[WC] La₂Pt₂Ga₃Ge₃ (space group C2) (remark: doubtful: it includes the strain energy of another functional's geometry): E_f = -0.8 eV per atom
[r2SCAN meta-GGA] TiNi₃Zn₂ (space group P4/mmm): magnetic moment per atom = 0.1 μB/atom
[r2SCAN meta-GGA] La₅Sn₂As (space group I4/mcm): bulk elastic modulus = 45 GPa
[r²SCAN+U] NiPdF₆ (space group R3̄), neutral V_{Ni}, at the Ni-rich extreme: total moment difference (final − initial) = 0.0 Bohr magnetons
[r2SCAN meta-GGA] Sr6Au(CN2)2N3 (space group P21212): 11 component of the elastic stiffness tensor in Voigt notation = 133 GPa, 12 component of the elastic stiffness tensor in Voigt notation = 47.3 GPa, 13 component of the elastic stiffness tensor in Voigt notation = 37.5 GPa, 22 component of the elastic stiffness tensor in Voigt notation = 103 GPa, 23 component of the elastic stiffness tensor in Voigt notation = 32.7 GPa, 33 component of the elastic stiffness tensor in Voigt notation = 102 GPa
[PET-OMat-S (machine-learned potential)] MgCd₂O₃ (space group P3̄m1), +1.5% biaxial strain parallel to (0001), zero out-of-plane strain: E_strained − E_unstrained = 4.862 meV per atom, mean in-plane stress (negative in compression) = 4.093 GPa
[DFT (PBEsol)] Sc₅PdGa₄(101) surface (space group P4/mmm), film 13.0 angstroms in thickness: E_vac − E_F = 3.7 eV
[r2SCAN meta-GGA] Fe6GeSi (space group P4/mmm): linear strain along a (%) per 1% increase in volume = 0.33, percent change in lattice parameter c per 1% change in volume = 0.34
[r2SCAN meta-GGA] RuIrGaAl (space group Pmmm): imaginary dielectric function ε_2 (interband only) at 0.5 eV = 33, imaginary dielectric function ε_2 (interband only) at 0.75 eV = 12, imaginary dielectric function ε_2 (interband only) at 1 eV = 7.2, imaginary dielectric function ε_2 (interband only) at 1.25 eV = 5.9, imaginary dielectric function ε_2 (interband only) at 1.5 eV = 5.3, imaginary dielectric function ε_2 (interband only) at 2 eV = 7.4
[r²SCANh] In₇Ga₂₄ZrN₃₂ (space group P4̄3m): D_calc = 6.35 g/cc, energy relative to competing phases = 88 meV per atom
[r2SCAN meta-GGA] ScBe₁₃ (space group Fm3̄c): average volume of scandium atoms by Bader partitioning = 11.2 Å^3, average volume of beryllium atoms by Bader partitioning = 8.8 Å^3
[r²SCAN with the coupling to phonons] Ca₂RhAl₃ (space group P6₃/mmc): Sommerfeld coefficient γ (r2SCAN, SOC-corrected where applicable) = 9.33 mJ/(mol K²)
[HSE06 hybrid DFT] monoclinic hafnium oxide, Nb_{Hf}–Si_{Hf} pair (remark: shallow levels aren't counted): maximum stable defect charge q = 2 e, lowest charge at which the defect is stable = -3 e
[r²SCAN+U] Cs2CoP4O12 (space group P21/c): maximum spin moment within an atomic sphere = 2.65 Bohr magnetons, average spin splitting in the highest 1 eV of occupied states = 0.003 eV, average spin splitting in the lowest 1 eV of unoccupied states = 0.001 eV, total energy of the lowest non-AM ordering minus that of the lowest AM ordering = 0.0 meV per magnetic atom
[r²SCAN+U] orthorhombic lead manganese tungstate (space group Pnma): maximum spin moment within an atomic sphere = 4.19 Bohr magnetons, total energy of the lowest non-AM ordering minus that of the lowest AM ordering = -1.2 meV per magnetic atom
[DD-RSH-CAM] CuAu-ordered Ga₀.₅Al₀.₅As (space group P4̄m2), V_{As} (remark: further charges may be stable): (+/3+) thermodynamic transition level above the valence band edge = 0.28 eV, (+/3+) thermodynamic transition level below the conduction band edge = 1.74 eV, (0/+) thermodynamic transition level above the valence band edge = 1.19 eV, (0/+) thermodynamic transition level below the conduction band edge = 0.83 eV, (−/0) thermodynamic transition level above the valence band edge = 1.23 eV, (−/0) thermodynamic transition level below the conduction band edge = 0.79 eV